DFT (r2SCAN) run on FrIF4 in I4/mcm finished: ab-plane effective electron mass = 0.95 mₑ, m_e* along c = 1.0 mₑ
r2SCAN+U run on orthorhombic AgCrO6Se2 in Pna21 finished: m_e* along c = 0.87 mₑ, m_e*[010] = 0.91 mₑ, conduction-band effective mass along a = 1.6 mₑ
r2SCAN+rVV10 run on trigonal Cs4Cu6S5 in P31m finished: ab-plane effective electron mass = 0.62 mₑ, m_e* along c = 0.63 mₑ
r2SCAN+rVV10 run on monoclinic Cs2SeSiTe2 in C2/m finished: electron effective mass m* along a direction tilted 20° from the reciprocal axis a* = 0.86 mₑ, m_e*[010] = 1.7 mₑ, conduction-band effective mass at 20° from the c axis = 2.3 mₑ
DFT (r2SCAN) run on tetragonal GaGe4S40V20 in I-4 finished: ab-plane effective electron mass = 2.1 mₑ, m_e* along c = 2.2 mₑ
r2SCAN+U run on Na4Sc3VO8 in R-3m finished: ab-plane effective electron mass = 5.5 mₑ, m_e* along c = 7.9 mₑ
r2SCAN+rVV10 run on orthorhombic ordered W0.5Mo0.5S2 in Amm2 finished: m_e* along c = 0.57 mₑ, conduction-band effective mass along a = 0.61 mₑ, m_e*[010] = 1.0 mₑ
r2SCAN+rVV10 run on trigonal K6OPo2 in P-3m1 finished: ab-plane effective electron mass = 0.27 mₑ, m_e* along c = 0.26 mₑ
DFT (r2SCAN) run on monoclinic AlFO4S in C2/c finished: electron effective mass m* along a direction tilted 22° from the reciprocal axis a* = 0.52 mₑ, m_e*[010] = 0.53 mₑ, conduction-band effective mass at 22° from the c axis = 0.58 mₑ
r2SCAN+U run on orthorhombic Ba3Cr2O9Sb in Ama2 finished: m_e* along c = 4.4 mₑ, m_e*[010] = 6.1 mₑ
r2SCAN+U run on monoclinic Br4TlU in C2/c finished: m_e* along c = 0.079 mₑ
DFT (r2SCAN) run on orthorhombic CrGeNO in Pmc21 finished: conduction-band effective mass along a = 0.29 mₑ, m_e* along c = 0.52 mₑ, m_e*[010] = 43 mₑ